Computed values

IrBe3 in P6_3/mmc by DFT-r2SCAN => unit cell volume 76.00 Å³, number of atoms in the cell 8, volume per atom 9.500 Å³
Pb2CdSTe2 in P-3m1 by DFT-PBEsol => unit cell volume (6 atoms) 171.1 Å³, volume per atom 28.51 Å³
Ge3As2P in C2/m by PET-OMat-S+D3(BJ) (machine-learned potential) (remark: doubtful: it relaxed to a cell whose proportions differ from the given one's by over 8%) => cell volume V 515.3 Å³, number of atoms in the cell 24
Sr2MgAg4In3 in P-4m2 by DFT-r2SCAN => unit cell volume (10 atoms) 253.4 Å³, volume per atom 25.34 Å³
InGa3PSb3 in Pmm2 by DFT-HSE06 => volume of the unit cell 224.1 Å³, number of formula units Z 1
Ca3Ag3As2P in P-6 by PET-MAD-S 1.6 (machine-learned potential) => volume of the conventional unit cell 187.6 Å³, number of formula units Z 1, volume per atom 20.84 Å³
CsZnBr3 in C2/m by SevenNet-l3i5 (machine-learned potential) => conventional cell volume (Z = 4) 814.7 Å³
NiScAsO6 in P312 by r²SCAN+U => unit-cell volume 90.18 Å³, number of formula units Z 1
NbPt in Amm2 by DFT-PBEsol => unit cell volume (Z = 6) 193.6 Å³
VO2 in P6_3/mmc by r²SCAN+D3(BJ) => volume of the unit cell (6 atoms) 61.62 Å³
MgCdZnS3 in P3m1 by MACE-MPA-0 (machine-learned potential) => unit-cell volume (Z = 1) 110.6 Å³
tetragonal ZrH2 by PET-OMat-S (machine-learned potential) => unit cell volume (Z = 2) 54.92 Å³
BaSeO3 in P2_1/m by DFT-r2SCAN => unit-cell volume (10 atoms) 174.9 Å³, volume per atom 17.49 Å³
LaY3O in P4/mmm by MACE-MPA-0 (machine-learned potential) => unit cell volume 129.9 Å³, number of formula units Z 1
Li3Zr8N12 in Cmmm by DFT-r2SCAN => cell volume (46 atoms) 564.0 Å³, volume per atom 12.26 Å³
Pb2PdF6 in Cmce by DFT-r2SCAN => volume of the unit cell (36 atoms) 585.0 Å³, volume per atom 16.25 Å³
TiS in R-3m by DFT-PBE => volume of the conventional unit cell (hexagonal axes, 18 atoms) 274.4 Å³
NaCuVF7 in C2/c by r²SCAN+U => volume of the conventional unit cell 567.2 Å³, number of formula units Z 4
DyOCl in R-3m by r²SCAN+rVV10 => unit cell volume (hexagonal axes) 342.5 Å³, number of formula units Z 6, volume per atom 19.03 Å³
CGe2Pb3Si2 in Cm by HISS => unit-cell volume (Z = 2) 381.1 Å³, volume per atom 23.82 Å³
BaBiO(BO3) in C2/m by DFT-r2SCAN => volume of the unit cell (Z = 4) 438.8 Å³, volume per atom 15.67 Å³
Sn2SSe in Imma by revPBE => cell volume 864.7 Å³, number of atoms in the cell 32, volume per atom 27.02 Å³
SrAu2 in Fd-3m by DFT-r2SCAN => unit cell volume 552.5 Å³, number of atoms in the cell 24
NaScSeTe in R3m by DFT-r2SCAN => unit cell volume (hexagonal axes, 12 atoms) 309.9 Å³